Calculated properties

At the r2SCAN+SOC level, Ag<sub>2</sub>In<sub>2</sub>Te<sub>3</sub>S (C2) (remark: The undoped crystal's own electrons and holes change the coefficient by 10 μV/K or more up to 10¹⁸ per cm³ at 600 K and up to 10¹⁹ at 900 K, and the second set's often at heavier doping and lower temperature too. Those values, of which some even have their sign reversed, hang on the gap, and on giving electrons and holes the same relaxation time. r2SCAN usually makes a gap too narrow. HSE06 gives these bands a gap of 0.94 eV) shows a ratio of electrical conductivity to relaxation time at 300 K without doping of 3.6e-05 ×10¹⁸ per Ω m s, a ratio of electrical conductivity to relaxation time at 600 K without doping of 0.018 ×10¹⁸ per Ω m s and a ratio of electrical conductivity to relaxation time at 900 K without doping of 0.18 ×10¹⁸ per Ω m s.
According to r²SCAN, YPSe (Pnma) has a shortest P–P distance of 2.36 Å and a distance between the nearest yttrium and selenium atoms of 2.85 Å.
According to r2SCAN+SOC, KFeHfS<sub>3</sub> (P2<sub>1</sub>/m) has an orbital moment of Fe with magnetisation in the [1 0 0.21] direction of 0.073 Bohr magnetons, an orbital moment of Hf with magnetisation in the [1 0 0.21] direction of -0.019 Bohr magnetons, a Fe orbital moment for magnetization along the b axis of 0.071 Bohr magnetons and a Hf orbital moment for magnetization along the b axis of -0.016 Bohr magnetons.
At the r²SCAN level, Ni6GeSe2 (I4mm) shows a distance between the nearest nickel and selenium atoms of 2.29 Å, a distance between the nearest nickel and germanium atoms of 2.48 Å and a shortest Ni–Ni distance of 2.49 Å.